First-principles data

Task: estimate the r2SCAN meta-GGA result for monoclinic Li3LuAs2 (C2/m, no. 12).
Answer: highest zone-centre vibration of the computed cell 474.7 cm⁻¹

Task: estimate the r2SCAN+rVV10 result for orthorhombic Ba2YAlS5 (Cmc2_1, no. 36) (at T = 300 K).
Answer: lattice thermal conductivity 2.8 W/(m K), isotopically pure lattice thermal conductivity 2.8 W/(m K), lattice thermal conductivity in 100 nm grains 1.9 W/(m K), lattice thermal diffusivity 1.9 mm²/s, isochoric heat capacity 1.46 MJ/(m³ K) and heat capacity weighted anharmonic linewidth percent of frequency 1.4

Q: What does r2SCAN meta-GGA give for rhombohedral MgNbNi2Sn2 (R3m, no. 160)?
A: The shear modulus is 55.3 GPa, the Young's modulus is 143 GPa, the Poisson ratio is 0.29, the density is 7.21 g/cm³, the hydrostatic bulk modulus is 114 GPa and the universal anisotropy index is 0.11.

Q: What does r2SCAN+rVV10 give for monoclinic CsTc3Se4Br2 (P2_1/c, no. 14)?
A: The electron density of states mass is 2.7 m_e, the effective density of conduction states at 300 K is 1.1e+20 per cm³, the distance to the next conduction band is 0.00 eV, the hole mass is 1.8 m_e, the hole density of states mass is 2.4 m_e and the effective density of valence states at 300 K is 9.6e+19 per cm³.

Q: What does r2SCAN meta-GGA give for LiZr2Cd5 (I4/mmm)?
A: The states at the Fermi level is 0.52 per eV per atom.

Q: What does r2SCAN meta-GGA give for hexagonal Ni7Ge (P-6m2, no. 187)?
A: The colour CIELAB (L*) is 85, the colour CIELAB (a*) is -2, the colour CIELAB (b*) is 5 and the colour CIELAB (C*) is 5.

Task: estimate the r2SCAN meta-GGA result for orthorhombic HfCoGe(210) surface (Pnma, no. 62).
Answer: work function 4.36 eV

Q: What does r2SCAN meta-GGA give for Ba3Al2Si2 (Immm)?
A: The absorption of a small sphere in water (400 to 700 nm) is 13 μm²/μm³ and the absorption of a small sphere in water (700 to 1350 nm) is 4.8 μm²/μm³.

Q: What does r2SCAN+rVV10 give for C14H12Br2CoO6 (C2/c)?
A: The energy above hull is 250 meV/atom, the cohesive energy is 4.96 eV/atom and the density is 2.19 g/cm³.

Task: estimate the r2SCAN meta-GGA result for tetragonal ZrPd5Sn (P4/mmm, no. 123).
Answer: mean Bader basin volume (Zr) 12.4 Å³, mean Bader basin volume (Pd) 18.2 Å³ and mean Bader basin volume (Sn) 18.0 Å³

Q: What does r2SCAN+rVV10 give for triclinic C18H28CuN6O10 (P-1, no. 2)?
A: The formation energy is -0.35 eV/atom.

Q: What does HSE06 + spin-orbit coupling give for the MgTe/Zn0.125Cd0.875Se0.25Te0.75 heterojunction on CdTe(110)?
A: The electron barrier from the first layer into the second is -1.300 eV, the hole barrier from the first layer into the second is -0.596 eV, the calculated first layer's gap is 2.891 eV and the calculated second layer's gap is 0.995 eV.

Q: What does r2SCAN meta-GGA give for monoclinic NiInSe2 (Cc, no. 9)?
A: The elastic constant (C44) is 30.2 GPa, the elastic constant (C55) is 25.5 GPa, the elastic constant (C66) is 7.4 GPa, the elastic constant (C15) is 3.3 GPa, the elastic constant (C25) is 1.2 GPa and the elastic constant (C35) is 0.5 GPa.

Task: estimate the r2SCAN + spin-orbit coupling result for electrons in Li6O(PO4)Br (F-43m).
Answer: highest power factor over relaxation time (300 K) 3.1 ×10¹⁰ W/(m K² s), highest power factor over relaxation time (600 K) 8.5 ×10¹⁰ W/(m K² s) and highest power factor over relaxation time (900 K) 15 ×10¹⁰ W/(m K² s)

Q: What does HSE06 hybrid DFT give for AgFeCr4Se8 (F-43m)?
A: The calculated band gap is 0.65 eV.

Task: estimate the r2SCAN meta-GGA result for tetragonal ordered ZrRhCuIn0.5Al0.5 (P-4m2, no. 115).
Answer: interband ε2 (0.5 eV) 37, interband ε2 (0.75 eV) 13, interband ε2 (1 eV) 29, interband ε2 (1.25 eV) 31, interband ε2 (1.5 eV) 16 and interband ε2 (2 eV) 10